rock-salt SnAs [Fm-3m, #225] by PET-OMat-S (machine-learned potential) → unit cell volume (8 atoms) 194.8 Å³
CaNiC2 [Amm2, #38] by DFT (PBEsol) → cell volume (8 atoms) 97.76 Å³
Na2AuSb [Cmcm] by HSE06 hybrid DFT → unit-cell volume (Z = 4) 417.8 Å³
Sr2AuAs [Fm-3m] by r²SCAN+rVV10 → unit cell volume (16 atoms) 432.3 Å³
Ta2BC [Cmcm, #63] by r2SCAN meta-GGA → unit cell volume (Z = 4) 181.0 Å³
RuNiSi4 [R-3m] by optB86b-vdW → unit-cell volume (hexagonal axes, Z = 3) 255.6 Å³
ZrTi2N3 [Immm] by optB88-vdW → conventional cell volume (12 atoms) 127.0 Å³
Tl2O [R-3m, #166] by HSE06+D3 → cell volume (hexagonal axes) 389.5 Å³, number of formula units Z 6, volume per atom 21.64 Å³
Ca8Cu3Ag [P422, #89] by DFT (PBEsol) → volume of the conventional unit cell (12 atoms) 335.4 Å³
CdHgS2 [R-3m] by r²SCAN+D3(BJ) → unit cell volume (hexagonal axes, 12 atoms) 311.8 Å³
BiCuO2 [P63/mmc] by r2SCAN meta-GGA → cell volume V (8 atoms) 137.6 Å³
La2PtAu [P4/mmm, #123] by PET-OMat-S (machine-learned potential) → unit-cell volume (Z = 1) 103.3 Å³